Simulation summary

| crystal | space group | case | functional | remark | result |
|---|---|---|---|---|---|
| ordered Mg0.25Zn0.75Se | I-42m | V_Mg, at the chemical potential limit most favorable to the defect | r²SCAN with HSE06 band edges | further charges may be stable | formation energy with Fermi level at valence band top (charge +3) 1.32 eV; formation energy with Fermi level at valence band top (charge +2) 1.21 eV; formation energy with Fermi level at valence band top (charge 0) 2.28 eV; formation energy with Fermi level at valence band top (charge -1) 2.69 eV; formation energy with Fermi level at valence band top (charge -2) 3.98 eV |
| AlCoMnSi | Pmmm | - | r2SCAN | - | field gradient Vzz (Si) -2.69 ×10²¹ V/m²; field gradient's asymmetry (Si) 0.03 |